Simulation summary

Formula; Space group; Method; Result
Ba1 O5 Sn1 Sr2; Immm; r2SCAN; "electron density of states mass 0.39 m_e; effective density of conduction states at 300 K 6.1e+18 per cm³; distance to the next conduction band 1.54 eV; hole mass 2.1 m_e; hole density of states mass 5.4 m_e; effective density of valence states at 300 K 3.1e+20 per cm³"
C6H12FeN8O8; P-1; r2SCAN+rVV10; "electron density of states mass 5.1 m_e; effective density of conduction states at 300 K 2.9e+20 per cm³; distance to the next conduction band 0.15 eV; hole mass 2.9 m_e; hole density of states mass 6.5 m_e; effective density of valence states at 300 K 4.1e+20 per cm³"
Ba2SiTe2S2; P21/m; r2SCAN+rVV10; "electron density of states mass 0.77 m_e; effective density of conduction states at 300 K 1.7e+19 per cm³; distance to the next conduction band 0.33 eV; hole mass 0.71 m_e; hole density of states mass 0.87 m_e; effective density of valence states at 300 K 2e+19 per cm³"
C14H11NO2S; P-1; r2SCAN+rVV10; "electron density of states mass 9.5 m_e; effective density of conduction states at 300 K 7.4e+20 per cm³; distance to the next conduction band 0.00 eV; hole mass 6.2 m_e; hole density of states mass 10 m_e; effective density of valence states at 300 K 8.5e+20 per cm³"
Gd1 Mo16 O44; P1; r2SCAN+U; "electron density of states mass 2.3 m_e; effective density of conduction states at 300 K 8.7e+19 per cm³; distance to the next conduction band of its spin 0.09 eV; distance to the conduction bottom of the other spin 0.07 eV; hole mass 2.2 m_e; hole density of states mass 3.7 m_e"
C2H8NO2P; P21/c; r2SCAN+rVV10; "electron density of states mass 0.98 m_e; effective density of conduction states at 300 K 2.4e+19 per cm³; distance to the next conduction band 0.23 eV; hole mass 2.3 m_e; hole density of states mass 2.2 m_e; effective density of valence states at 300 K 8.2e+19 per cm³"
Ca2 Mo1 O6 Zn1; R3; r2SCAN; "electron density of states mass 15 m_e; effective density of conduction states at 300 K 1.5e+21 per cm³; distance to the next conduction band 0.05 eV; hole mass 2.3 m_e; hole density of states mass 7.5 m_e; effective density of valence states at 300 K 5.1e+20 per cm³"
O9 P2 Th2; Cmce; r2SCAN; "electron density of states mass 3.8 m_e; effective density of conduction states at 300 K 1.8e+20 per cm³; distance to the next conduction band 0.00 eV; hole mass 3.9 m_e; hole density of states mass 4.8 m_e; effective density of valence states at 300 K 2.6e+20 per cm³"
Cs1 Cu2 Sc3 Se6; C2/m; r2SCAN; "electron density of states mass 1.9 m_e; effective density of conduction states at 300 K 6.5e+19 per cm³; distance to the next conduction band 0.44 eV; hole mass 0.50 m_e; hole density of states mass 0.66 m_e; effective density of valence states at 300 K 1.3e+19 per cm³"
NH4Be(NH3)F3·NH3; P2_12_12_1; r2SCAN+rVV10; "electron density of states mass 0.56 m_e; effective density of conduction states at 300 K 1.1e+19 per cm³; distance to the next conduction band 1.21 eV; hole mass 17 m_e; hole density of states mass 15 m_e; effective density of valence states at 300 K 1.4e+21 per cm³"
Ba1 C1 F2 Mn1 O3; P6_3/m; r2SCAN+U; "electron density of states mass 5.0 m_e; effective density of conduction states at 300 K 2.8e+20 per cm³; distance to the next conduction band of its spin 0.01 eV; hole mass 44 m_e; hole density of states mass 21 m_e; effective density of valence states at 300 K 2.4e+21 per cm³"
Rb2GeOSe2; C2/m; r2SCAN+rVV10; "electron density of states mass 0.40 m_e; effective density of conduction states at 300 K 6.3e+18 per cm³; distance to the next conduction band 1.42 eV; hole mass 2.6 m_e; hole density of states mass 3.2 m_e; effective density of valence states at 300 K 1.5e+20 per cm³"